Simulation summary

[PBEsol] SrO (space group P63/mmc), from an initial WZ structure: entropy at 298.15 K = 54.12 J/(mol K) [observed: SrO (Fm-3m): standard entropy = 55.58 J/(mol K) (298 K)]
[PBEsol] BaAl2Te4 (space group I422): entropy at 298.15 K = 294.77 J/(mol K)
[PET-OMAD-S (machine-learned potential)] AuAg (space group R-3m): entropy at 298.15 K = 88.18 J/(mol K)
[PBEsol] Au2In (space group I4/mmm): entropy at 298.15 K = 151.38 J/(mol K)
[PBEsol] B2PBi (space group R3m): entropy at 298.15 K = 73.92 J/(mol K)
[PET-OMAD-S (machine-learned potential)] GaAlSb2 (space group P-4m2): entropy at 298.15 K = 144.40 J/(mol K)
[PBEsol] IrPt (space group R-3m): entropy at 298.15 K = 76.82 J/(mol K)
[PBEsol] TaB2 (space group R-3m): entropy at 298.15 K = 48.99 J/(mol K) [observed: TaB2 (P6/mmm): standard entropy = 44.4 J/(mol K) (298 K)]
[PET-OMAD-S (machine-learned potential)] HfZrCO (space group P4/mmm): entropy at 298.15 K = 91.56 J/(mol K)
[PBEsol] PtIr2 (space group P-3m1): entropy at 298.15 K = 111.63 J/(mol K)
[PET-OMAD-S (machine-learned potential)] TaW2N3 (space group R32): entropy at 298.15 K = 126.54 J/(mol K)
[r2SCAN] HfZrCB (space group P4/mmm): entropy at 298.15 K = 78.92 J/(mol K)